BaTiO3 [Amm2], holes; r2SCAN+SOC; maximum S²σ/τ at 300 K: 26 ×10¹⁰ W/(m K² s); maximum S²σ/τ at 600 K: 53 ×10¹⁰ W/(m K² s); maximum S²σ/τ at 900 K: 76 ×10¹⁰ W/(m K² s)
AgAuZn [P-6m2]; r²SCAN; reflectance trough wavelength: 700 nm; reflectance at the local minimum of the reflection spectrum: 78 %
NiRu₂ [I4/mmm]; SOGGA; lowest zone-center optical phonon frequency (negative if imaginary): 184.2 1/cm
Al₃Ni₂Mo [P4/mmm]; GGA-PBEsol; ρ0λ within the basal plane: 12.43 10⁻¹⁶ Ω m²; ρλ along the c-axis: 14.74 10⁻¹⁶ Ω m²; polycrystalline Poisson's ratio ν (Hill average): 0.318; isotropic aggregate VP: 6.615 km s⁻¹; S-wave velocity of the polycrystalline material: 3.420 km s⁻¹; Debye temperature from elastic wave velocities: 487.4 K
Mn₃P₂O₈ [P2₁/c]; r2SCAN+U; energy above the convex hull: 0.0 meV/atom; mass per unit volume: 3.75 g/cm^3; vs experiment: Mn3P2O8 (phase not stated): density 3.798 g/cm³ (X-ray cell)
Li3Zn2SbO6 [C2/m]; r²SCAN; conduction-band density of states effective mass: 0.43 m_e; hole DOS mass: 4.77 m_e; smallest vertical gap to the next band up among states near the conduction band edge: 3.23 eV; electron effective mass in the lightest direction: 0.41 m_e; effective electron mass mn* in the direction of largest mass: 0.50 m_e; splitting between the spin-up and spin-down conduction band minima: 0.00 eV
tetragonal PtS, sulfur vacancy, in the growth that favours it most; r2SCAN with HSE06 band edges (remark: further charges may be stable); defect formation energy E^f for a mid-gap Fermi level: 2.75 eV
Sr2EuPaO6 [C2/m]; r²SCAN; density of states effective mass for electrons: 12 m_e; conduction-band effective DOS at 300 K: 1.1e+21 cm^-3; spacing of the two lowest conduction bands in the spin channel of the CBM: 2.51 eV; ΔE from CBM to opposite-spin CBM: 2.59 eV; hole mass: 2.5 m_e; hole density-of-states effective mass: 1.4 m_e
zinc-blende ZnTe (110) covered by cubic ZrRu (100); r2SCAN+rVV10 (remark: this method failed a lab check: work of separation); work of separation per unit area: 2.14 J m-2
Ga3AlO6 [P-1], (001) surface, ending in 2 O over GaAl, from the bulk band edges; HSE; surface ionization potential (IP): 9.18 eV
La2MnFeO6 [C2/m]; r2SCAN+U; calculated aV (lowest direct gap): 3.39 eV; normalized volume derivative of the magnetic moment, (V/M)(dM/dV): 0.18; hydrostatic bulk modulus: 161 GPa
Hf₄Zn₃N₄ [P3m1], no spin; r²SCAN; formation enthalpy: -1.12 eV/atom
TlYSeTe [P-6m2], neutral selenium interstitial, 32-atom cell; HSE; largest atomic shift in the host crystal: 2.047 Å
Ge5Si11 [P1], B on Ge's site, site 1a at 0 0 0, in the growth that favours it most; r2SCAN with HSE06 band edges; energy of formation for net charge 0 with the electron chemical potential at the VBM: 1.19 eV; energy of formation for net charge -1 with the electron chemical potential at the VBM: 1.22 eV
ZnHgS₂ [Pna2₁]; Stillinger-Weber (force field); average volume per atom: 22.3 Å³ per atom
LaCaSi₂ [Cmcm]; r²SCAN; C44: 29.2 GPa; C55: 68.2 GPa; C66: 48.4 GPa